tetragonal uranium silicide U₃Si (I4/mcm) by DFT-r2SCAN -> cell volume 305.0 Å³, number of atoms in the cell 16
orthorhombic intermetallic EuMgAu (Pnma) by DFT-PBE -> cell volume V 302.2 Å³, number of atoms in the cell 12
monoclinic intermetallic MnFe₂PtCo₂ (P2/m) by DFT-PBEsol -> unit cell volume (Z = 1) 72.83 Å³
Sr5Bi6NiO12Cl6 (Amm2) by r2SCAN+rVV10 -> unit cell volume 1149 Å³, number of atoms in the cell 60
tetragonal intermetallic LaY₄Au₅ (P4/mmm) by PET-OMat-S (machine-learned potential) -> unit cell volume 240.8 Å³, number of atoms in the cell 10
CaMn2F6 (P42/mnm) by r2SCAN+U -> cell volume (Z = 2) 252.7 Å³
LiYFeH6 (F-43m) by DFT-r2SCAN -> cell volume (Z = 4) 290.5 Å³
rhombohedral hafnium bromide HfBr (R-3m) by r2SCAN+D4 -> cell volume (hexagonal axes, 12 atoms) 294.7 Å³, volume per atom 24.56 Å³
tetragonal Ir₂Ni₂GeSi (P4mm) by MACE-MPA-0 (machine-learned potential) -> unit-cell volume 76.93 Å³, number of formula units Z 1
hexagonal francium lutetium telluride FrLuTe₂ (P6₃/mmc) by r2SCAN+SOC -> cell volume (Z = 2) 312.6 Å³
monoclinic intermetallic Sr₃Ir₂Ga₄ (C2/m) by DFT-r2SCAN -> unit cell volume (Z = 2) 426.6 Å³
rhombohedral Cs₂H₆GeO₆ (R-3) by SevenNet-l3i5 (machine-learned potential) (remark: doubtful: it relaxed to a cell whose proportions differ from the given one's by over 8%) -> unit cell volume (hexagonal axes, Z = 3) 597.6 Å³
La3Sb2Te (P-3m1) by DFT-HSE06 -> volume of the unit cell 207.0 Å³, number of atoms in the cell 6, volume per atom 34.50 Å³
Hf5In2C3 (R-3m) by DFT-r2SCAN -> volume of the unit cell (hexagonal axes) 497.1 Å³, number of formula units Z 3
tetragonal Ce₃Ni₂B₂N₃ (I4/mmm) by r2SCAN+rVV10 -> conventional cell volume (20 atoms) 256.4 Å³
Mn3Fe2RuAs3 (Amm2) by DFT-PBE -> volume of the conventional unit cell 245.3 Å³, number of atoms in the cell 18
calcite LuBO₃ (R-3c) by SevenNet-l3i5 (machine-learned potential) -> cell volume V (hexagonal axes, 30 atoms) 340.6 Å³, volume per atom 11.35 Å³
orthorhombic lutetium vanadium oxide LuVO₃ (Pnma) by DFT-r2SCAN -> cell volume V 219.2 Å³, number of formula units Z 4, volume per atom 10.96 Å³
BiO(IO3) (Pca21) by r2SCAN+D3 -> conventional cell volume (24 atoms) 355.2 Å³
tetragonal intermetallic Mn₂PdPt (I4/mmm) by DFT-PBE -> unit-cell volume (Z = 2) 116.9 Å³
monoclinic Cd₅S₄Se (Cm) by DFT-r2SCAN -> unit cell volume 522.1 Å³, number of formula units Z 2
CoRh2O4 (P21/m) by r2SCAN+U -> unit-cell volume 145.2 Å³, number of formula units Z 2
orthorhombic SnOHCl (Pmm2) by MS2 -> unit-cell volume (Z = 1) 68.32 Å³, volume per atom 17.08 Å³
monoclinic copper titanium tantalum oxide Cu₃Ti₂Ta₂O₁₂ (C2/m) by r2SCAN+U -> conventional cell volume (38 atoms) 413.1 Å³